Calculations on P4/mmm CoPt(001) on P4/nmm BaHfN2(001) with r2SCAN+rVV10 with HSE06 band edges (remark: this method failed a lab check: a barrier's change between two metals on one substrate) yield an electron barrier of 1.80 eV and a hole barrier of 0.341 eV.

With DFT (r2SCAN), we obtain for orthorhombic LaNi2In (No. 51) a superconducting gap of 0.023 meV, a London penetration depth of 64 nm, a coherence length of 2900 nm, a Sommerfeld coefficient with phonon enhancement of 6.6 mJ/(K² mol of formula units), a states of both spins at Fermi level of 0.50 per eV per atom and a plasma energy of 3.6 eV.

With DFT (r2SCAN), we obtain for trigonal Sr2Zn2O2SeS (No. 156) an elastic constant (C11) of 117 GPa, an elastic constant (C12) of 52.5 GPa, an elastic constant (C13) of 43.1 GPa, an elastic constant (C33) of 91.0 GPa, an elastic constant (C44) of 33.2 GPa and an elastic constant (C14) of 1.5 GPa.

Calculations on tetragonal BaAuIn2Al (No. 107) with DFT (r2SCAN) yield a states at the Fermi level per eV per atom of its element (Ba 5d) of 0.52, a states at the Fermi level per eV per atom of its element (Au 5d) of 0.083, a states at the Fermi level per eV per atom of its element (In 5s) of 0.076, a states at the Fermi level per eV per atom of its element (In 5p) of 0.42 and a states at the Fermi level per eV per atom of its element (Al 3p) of 0.34.

Calculations on cubic Ba2LaAsO6 (No. 225) with DFT (r2SCAN) yield a bulk over shear modulus of 2.15, a longitudinal sound speed of 5.89 km/s, a transverse sound speed of 3.16 km/s, a mean sound speed of 3.53 km/s, a Debye temperature of 427 K and a minimum lattice thermal conductivity of 1.1 W/(m K).

Calculations on monoclinic Sc2RuGeSi (No. 12) with DFT (r2SCAN) yield a field gradient Vzz (Ru) of 3.75 ×10²¹ V/m², a field gradient's asymmetry (Ru) of 0.42, a quadrupole coupling size (Ru) of 41.7 MHz, a highest NQR line (Ru) of 12.1 MHz, a field gradient Vzz (Ge) of 8.92 ×10²¹ V/m² and a field gradient's asymmetry (Ge) of 0.02.

With hybrid DFT (HSE06), we obtain for a (100) slab of tetragonal InAl4N5 (No. 82) (thickness t = 3.5 Å) a mean distance to the nearest neighbour of 1.809 Å, a distance between the film's outermost nuclei of 2.660 Å and a shortest distance between two atoms of 1.730 Å.

With r2SCAN + spin-orbit coupling, we obtain for rhombohedral CuInS2 (No. 160) (remark: The undoped crystal's own electrons and holes change the coefficient by 10 μV/K or more up to 10²⁰ per cm³ at 300 K, up to 10²⁰ at 600 K and up to 10²¹ at 900 K, and the second set's often at heavier doping and lower temperature too. Those values, of which some even have their sign reversed, hang on the overlap, and on giving electrons and holes the same relaxation time. r2SCAN can close a real gap. HSE06 gives these bands a gap of 0.02 eV) a undoped conductivity over relaxation time (a, 300 K) of 7.4 ×10¹⁸ per Ω m s, a undoped conductivity over relaxation time (a, 600 K) of 13 ×10¹⁸ per Ω m s, a undoped conductivity over relaxation time (a, 900 K) of 19 ×10¹⁸ per Ω m s, a undoped conductivity over relaxation time (c, 300 K) of 3.7 ×10¹⁸ per Ω m s, a undoped conductivity over relaxation time (c, 600 K) of 7.4 ×10¹⁸ per Ω m s and a undoped conductivity over relaxation time (c, 900 K) of 11 ×10¹⁸ per Ω m s.